Computed values

When BaAg2SiS3Se in P21, no. 4 is calculated with DFT (r2SCAN), the unit-cell volume (Z = 2) is 382.2 Å³.
We ran BLYP on B2 RuAl and found that its unit cell volume is 28.44 Å³, its number of formula units Z is 1 and its volume per atom is 14.22 Å³.
We ran DFT (r2SCAN) on CaLa2Ni4In2 in C2/m, no. 12 and found that its volume of the conventional unit cell is 381.4 Å³ and its number of formula units Z is 2.
We ran revPBE on Cr5B3 in I4/mcm and found that its unit-cell volume (32 atoms) is 297.6 Å³.
We ran SevenNet-l3i5+D3(BJ) (machine-learned potential) on hexagonal La2O3 in P-3m1 and found that its unit cell volume (5 atoms) is 81.06 Å³ and its volume per atom is 16.21 Å³.
We ran PET-OMat-S (machine-learned potential) on zinc-blende GaP and found that its unit cell volume (Z = 4) is 166.9 Å³.
We ran BEEF-vdW on Ru2Al2Ge in P-3m1, no. 164 and found that its cell volume (Z = 1) is 79.17 Å³.
When beta-WB in Cmcm is calculated with r²SCAN+rVV10, the unit cell volume (8 atoms) is 82.23 Å³ and the volume per atom is 10.28 Å³.
We ran PET-OMat-S (machine-learned potential) on Ga2InAsSb2 in Imm2, no. 44 and found that its volume of the conventional unit cell is 357.3 Å³, its number of atoms in the cell is 12 and its volume per atom is 29.78 Å³.
When K2NiO2 in I4/mmm, no. 139 is calculated with r²SCAN+U, the volume of the unit cell is 196.7 Å³ and the number of formula units Z is 2.
When Zr2Co3Ga in R-3m, no. 166 is calculated with DFT (r2SCAN), the unit cell volume (hexagonal axes, 18 atoms) is 265.5 Å³.
When ZrTiSi2 in Pmn21, no. 31 is calculated with PET-MAD-S 1.6 (machine-learned potential), the unit-cell volume is 130.2 Å³ and the number of formula units Z is 2.
When SiC in Imm2, no. 44 is calculated with PET-OMat-S (machine-learned potential), the cell volume V (12 atoms) is 132.0 Å³.
We ran r²SCAN+rVV10 on Ba3GaO in Pm-3m, no. 221 and found that its cell volume (5 atoms) is 157.4 Å³.
When Ag2Se in Pn-3m, no. 224 is calculated with DFT (r2SCAN), the volume of the unit cell (Z = 2) is 179.9 Å³.
We ran DFT (r2SCAN) on Ce2MgNi2 in P4/mbm and found that its cell volume V (10 atoms) is 203.6 Å³ and its volume per atom is 20.36 Å³.
We ran PW91 on Li2TaNbO6 in R3, no. 146 and found that its cell volume (hexagonal axes) is 325.8 Å³ and its number of formula units Z is 3.
When Li2BaHfO4 in I-42m, no. 121 is calculated with PBEsol+U, the conventional cell volume (Z = 2) is 219.7 Å³.
When TiPd4Ge3 in I4/mmm is calculated with DFT (PBEsol), the cell volume V (16 atoms) is 241.2 Å³.
We ran r²SCAN+rVV10 on CoFeTe4 in P2/m and found that its conventional cell volume is 140.7 Å³, its number of formula units Z is 1 and its volume per atom is 23.45 Å³.
When TiGeSi2N4O2 in P1 is calculated with SevenNet-l3i5 (machine-learned potential), the conventional cell volume (Z = 1) is 137.5 Å³.
We ran DFT (r2SCAN) on TaNbP2 in Imm2, no. 44 and found that its volume of the conventional unit cell is 126.8 Å³, its number of formula units Z is 2 and its volume per atom is 15.85 Å³.
When RuCo2Ni2 in C2/m is calculated with MACE-MPA-0 (machine-learned potential), the cell volume V (Z = 2) is 117.9 Å³ and the volume per atom is 11.79 Å³.
We ran vdW-DF-cx on Cs2LiAlCl6 in Fm-3m, no. 225 and found that its unit cell volume (40 atoms) is 983.0 Å³.